First-principles data

Formula  Space group  Case  Functional  Remark  Result
Pt4Mn3Sc  Pmma, #51  -  r2SCAN  -  density of states at the Fermi level with spin-orbit coupling 0.39 per eV per atom; E_coh with spin-orbit coupling 5.12 eV per atom
ZnSnO3  R-3c  -  r2SCAN  -  bulk/shear modulus ratio 2.17; longitudinal sound velocity vL 6.78 km s⁻¹; transverse sound velocity 3.62 km s⁻¹; mean acoustic wave velocity 4.04 km s⁻¹; Debye temperature θD 535 K; κL,min 1.5 W m-1 K-1
InCa2N  Cmcm, #63  -  HSE06+SOC  -  undoped c-axis Seebeck coefficient at room temperature 17 uV/K; undoped c-axis Seebeck coefficient at 600 K 20 uV/K; undoped c-axis Seebeck coefficient at 900 K 18 uV/K
PdCd3Ca3O8  R-3m, #166  -  r2SCAN  -  conduction-band density-of-states effective mass 2.0 m_0; effective DOS Nc (T = 300 K) 6.9e+19 cm⁻³; energy separation to the next conduction band 0.69 eV; hole mass 1.5 m_0; hole DOS effective mass 2.8 m_0; effective DOS Nv (T = 300 K) 1.2e+20 cm⁻³
Pt2RhSc5  Pbam, #55  -  r2SCAN  -  width of the hyperbolic region 0.00 eV; average imaginary part of the interband relative permittivity (800–2500 nm) 34
calcium diantimonide(001)  P2_1/m, #11  top layer Ca, then Sb  r²SCAN+rVV10  -  vacuum work function 3.87 eV
CuAgCs2Br5Cl  I4mm, #107  -  rSCAN  doubtful: it includes the strain energy of another functional's geometry  excess enthalpy over a mechanical mixture of I4/mmm Cs2AgCuBr6 and I4/mmm Cs2AgCuCl6 2.045 meV/atom
Ca2RhZn  P21/m  -  r2SCAN  -  ρλ along the worst axis 39.1 ×10⁻¹⁶ Ω m²
Au2P3  C2/m, #12  -  r2SCAN  -  absorption cross section per unit volume of a small sphere in water from 400 to 700 nm 8.1 μm²/μm³; absorption cross section per unit volume of a small sphere in water from 700 to 1350 nm 1.9 μm²/μm³
BaSrO4  Cmmm  -0.5% biaxial strain in the (100) plane  LDA  -  E_strain 0.462 meV/atom; average of the two in-plane principal stresses (tension taken as positive) -1.057 GPa
calcium magnesium nitride  P-3m1, #164  interstitial N  r²SCAN with HSE06 band edges  -  (+2/+1) defect level above the top of the valence band 0.16 eV; (+2/+1) defect level below the bottom of the conduction band 3.10 eV; (+1/0) defect level above the top of the valence band 1.44 eV; (+1/0) defect level below the bottom of the conduction band 1.81 eV; (0/-1) defect level above the top of the valence band 1.86 eV; (0/-1) defect level below the bottom of the conduction band 1.39 eV
Fm-3m Au(110) on P3121 AlPO4(10-10), fit 2  -  -  r²SCAN+rVV10 with HSE06 band edges  this method failed a lab check: a barrier's change between two metals on one substrate  ΦBn 1.48 eV; ΦBp 6.37 eV
SnPt6Sc5  Immm, #71  -  r2SCAN  -  electric field gradient Vzz at Sn 4.33 ×10²¹ V/m²; (Vxx − Vyy)/Vzz at the Sn site 0.44
In0.0625Al0.25Ga0.6875N/In0.125Al0.75Ga0.125N heterojunction, pseudomorphic on AlN(0001)  -  -  HSE06+SOC  this method failed a lab check: barrier for holes  valence band lineup (first layer measured from the second layer) 0.202 eV
Heusler InCu2Tm  -  -  r2SCAN  -  maximum phonon energy 21 meV
Re2Ta2STe7  P3m1, #156  -  rVV10  -  density of states within about 0.4 eV of the Fermi energy 0.760 states/eV per atom; spin polarization P close to the Fermi level 5.13 %; maximum spin magnetic moment on a single atom 0.327 Bohr magnetons
PdBi2  Fm-3m, #225  neutral Pd vacancy, periodic cell with 24 atoms  MS-B86bl  -  density of states within about 0.4 eV of the Fermi energy 0.405 states/eV per atom
ThBaK2Se4  P2/m, #10  -  r²SCAN+rVV10  -  b-axis hole mass mh,b 0.85 m_0; valence-band hole effective mass at an angle of 4° to the reciprocal axis a* 0.93 m_0; hole effective mass at 4° from the c axis 3.1 m_0
ZrInF5  P2_1/c, #14  -  r2SCAN  -  density 4.71 g/cm^3
Ge4SeS3  Pm, #6  valence-band holes  r²SCAN+SOC  The undoped crystal's own electrons and holes change the coefficient by 10 μV/K or more up to 10¹⁹ per cm³ at 900 K, and the second set's often at heavier doping and lower temperature too. Those values hang on the gap, and on giving electrons and holes the same relaxation time. r2SCAN usually makes a gap too narrow. HSE06 gives these bands a gap of 1.05 eV  S at carrier concentration 1e+18 cm⁻³ and T = 900 K 268 uV/K; S at carrier concentration 1e+19 cm⁻³ and T = 900 K 498 uV/K; S at carrier concentration 1e+20 cm⁻³ and T = 900 K 318 uV/K; S at carrier concentration 1e+21 cm⁻³ and T = 900 K 144 uV/K
Ru5Ta  P-62m, #189  -  PBEsol  -  density of states within about 0.2 eV of the Fermi energy 1.030 states/eV per atom
Mg4HgSSe4  R3m  -  PET-OMat-S (machine-learned potential)  -  lowest optical phonon frequency at Γ (imaginary shown as negative) 23.82 1/cm
GeP  P-3m1  on the lattice of SiP  r²SCAN+rVV10  -  nearest-neighbor distance averaged over all atoms 2.305 angstrom; mean distance d_avg of the 4 nearest atoms from the Ge site 2.339 angstrom
AlHg2KSe4  I222, #23  -  r²SCAN+rVV10  -  mh* (∥ c) 0.96 m_0; b-axis hole mass mh,b 1.5 m_0; hole eff. mass (a direction) 1.6 m_0